Calculated properties

We ran r2SCAN on Sc2Au2In (P4/mbm, tetragonal) and found that its Sc 3d electron count per atom (filled states) is 1.9, its Sc 3d-band center vs. EF (occupied states) is -2.33 eV, its Au 5d electron count per atom (filled states) is 9.5, its Au 5d-band center vs. EF (occupied states) is -5.35 eV, its In 5s electron count per atom (filled states) is 1.3 and its In 5s-band center vs. EF (occupied states) is -5.77 eV. We ran r2SCAN on BaSrH3Br (P3m1, trigonal) and found that its electron effective mass m* is 0.58 m0. When Sc2Se3 (scandium(III) selenide) (R-3, rhombohedral) is calculated with r2SCAN, the shear modulus μ is 34.1 GPa, the Young's modulus of elasticity is 84.6 GPa, the Poisson coefficient is 0.24, the calculated density is 4.40 g/cm3, the bulk modulus is 54.3 GPa and the elastic anisotropy (universal index) is 0.02. As measured, Sc2Se3 (Sc2S3 type, orthorhombic, Fddd) has a density of 4.55 g/cm³ (298 K). When Ra2AcAg5S6 (C2/m, monoclinic) is calculated with r²SCAN+rVV10, the formation energy is -1.23 eV atom⁻¹. When ZnSiO3 (zinc metasilicate) (Pbca, orthorhombic) is calculated with r2SCAN, the Fröhlich coupling constant α for electrons is 2.05, the Eb (electron polaron) is 137 meV, the electron polaron mass is 0.63 m0 and the average LO phonon energy is 65 meV. We ran r2SCAN on Y3Ru2Au (P4/mmm, tetragonal) and found that its formation energy is -0.56 eV atom⁻¹. We ran HSE06 on a (10-10)-oriented surface of BaSrVF6 (P-31c, trigonal) (terminated by Sr (out of SrVF2), with 2 F, VF2 (out of SrVF2) and 2 F beneath, from the bulk band edges) and found that its conduction band minimum below the vacuum level is -0.23 eV. When Cs2OsO2Cl4 (I4/mmm) is calculated with r²SCAN+rVV10, the average volume per atom is 27.4 Å^3/atom. We ran r2SCAN on a (110)-oriented surface of Rb2Au5In3 (Ibam, orthorhombic) and found that its specific surface energy is 0.47 J m-2. When Ag2MgSiTe4 (I-42m, tetragonal) (T/K = 300) is calculated with r²SCAN+rVV10, the third- to second-order force ratio F3/F2 in percent at classical thermal displacements is 23, the percentage contribution of four-phonon processes to the scattering of heat-carrying phonons is 28 and the percent of lattice heat conduction due to interband phonon tunneling is 10. We ran r2SCAN on crystalline Ti3WN4 on a ZrO2 substrate (remark: a learned potential made the glass; this method failed its lab check) and found that its Φm,eff is 3.511 eV. When Ba3Cu3Sc4O12 (I4/mcm) is calculated with r2SCAN, the dNN(Cu–O) is 1.94 angstrom, the dNN(Sc–O) is 2.04 angstrom and the dNN(Ba–O) is 2.68 angstrom. We ran r2SCAN on BaSc2Si3O10 (P2_1/m, monoclinic) and found that its RMS atomic displacement (Si, a axis, 298 K) is 0.063 angstrom, its rms vibrational amplitude of Si in the b direction at 298 K is 0.067 angstrom, its root-mean-square displacement of silicon along the c axis at 298 K is 0.063 angstrom, its RMS atomic displacement (O, a axis, 298 K) is 0.084 angstrom, its rms vibrational amplitude of O in the b direction at 298 K is 0.088 angstrom and its root-mean-square displacement of oxygen along the c axis at 298 K is 0.086 angstrom. We ran isotropic Eliashberg theory in r²SCAN on Ti3Rh2In3 (P-62m, hexagonal) and found that its isotropic Eliashberg Tc (r2SCAN, SOC-corrected where applicable) is 0.0 K. When KScGe2Cl8 (P-1, triclinic) is calculated with r²SCAN+rVV10, the magnitude of the Sc quadrupole coupling constant is 21.5 MHz, the maximum scandium nuclear quadrupole resonance (NQR) frequency is 4.61 MHz, the main component Vzz of the EFG tensor at Ge is -14.5 ×10²¹ V/m², the germanium electric field gradient (EFG) asymmetry parameter is 0.20, the magnitude of the Ge quadrupole coupling constant is 68.7 MHz and the maximum germanium nuclear quadrupole resonance (NQR) frequency is 11.4 MHz. When holes in NaHg2O2I (P6222) is calculated with HSE06 + spin-orbit coupling, the thermoelectric power at 900 K and a carrier density of 1e+18 cm⁻³ is 746 μV K⁻¹, the thermoelectric power at 900 K and a carrier density of 1e+19 cm⁻³ is 547 μV K⁻¹, the thermoelectric power at 900 K and a carrier density of 1e+20 cm⁻³ is 350 μV K⁻¹ and the thermoelectric power at 900 K and a carrier density of 1e+21 cm⁻³ is 161 μV K⁻¹. When Ba2CuWO6 (I4/mmm, tetragonal) is calculated with r2SCAN, the E_above_hull is 12 meV per atom, the E_coh per atom is 5.80 eV atom⁻¹, the calculated density is 7.61 g/cm3 and the formation energy with SOC is -2.498 eV atom⁻¹. We ran GW (G0W0 from r²SCAN) on Cu2MgSiTe4 (I-42m, tetragonal) and found that its quasiparticle weight at the valence band maximum is 0.73 and its renormalisation factor Z at the conduction-band minimum is 0.77. We ran r²SCAN with HSE06 band edges on the point defect B_Si in beta-iron disilicide (16g site at (0.13, 0.04, 0.73)) (remark: further charges may be stable) and found that its zero-phonon line (ZPL) for electron capture at q = 0 is 1.30 eV, its relaxation energy for electron capture in charge state 0 is 0.21 eV, its mean phonon energy of the q → q − 1 electron-capture transition with q = 0 is 47 meV and its emission peak energy for radiative electron capture in charge state 0 is 1.09 eV. We ran r2SCAN on gamma-gallium and found that its ε″ (interband, 0.5 eV) is 239, its ε″ (interband, 0.75 eV) is 151, its ε″ (interband, 1 eV) is 111, its ε″ (interband, 1.25 eV) is 94, its ε″ (interband, 1.5 eV) is 68 and its ε″ (interband, 2 eV) is 33. When the point defect Mo_As in HoAsO4 (holmium arsenate) (I4_1/amd, tetragonal) (in the growth environment that most promotes this defect) is calculated with r²SCAN with HSE06 band edges, the energy of defect formation with the Fermi level at the gap centre is -0.35 eV. When the XPS La 3d signal of pyrochlore lanthanum stannate (reference: fcc lanthanum, in space group 225) is calculated with r2SCAN, the initial-state contribution to the binding energy shift is -3.61 eV. When the In2Se3-tet/PtS2 vdW heterojunction is calculated with r²SCAN+rVV10 with HSE06 band edges (remark: this method failed a lab check: barrier for holes), the barrier height for holes going from PtS2 to In2Se3-tet is -1.36 eV. When Mg3CrTa3N8 (R-3m, rhombohedral) is calculated with r2SCAN, the asymptotic Curie temperature is -136 K.